{"formula": "MnWBr5", "sg": "C2221", "xc": "r2SCAN+U+rVV10", "ρ_calc [g/cc]": 5.17, "energy relative to competing phases [meV per atom]": 69}
{"formula": "SrNi5", "sg": "Cmcm", "xc": "r²SCAN", "ρ_calc [g/cc]": 6.98, "energy relative to competing phases [meV per atom]": 53, "cohesive energy [eV atom⁻¹]": 4.14, "density of states at the Fermi energy [per eV per atom]": 1.07}
{"formula": "pilsenite (Bi4Te3)", "xc": "GGA-PBE", "ρ_calc [g/cc]": 8.09, "energy relative to competing phases [meV per atom]": -8, "cohesive energy [eV atom⁻¹]": 2.66, "density of states at the Fermi energy [per eV per atom]": 0.026, "measured": "density = 8.45 g/cm³ (pilsenite)"}
{"formula": "LuAl", "sg": "Cmcm", "xc": "GGA-PBE", "ρ_calc [g/cc]": 7.41, "energy relative to competing phases [meV per atom]": 28, "cohesive energy [eV atom⁻¹]": 4.17, "density of states at the Fermi energy [per eV per atom]": 1.10}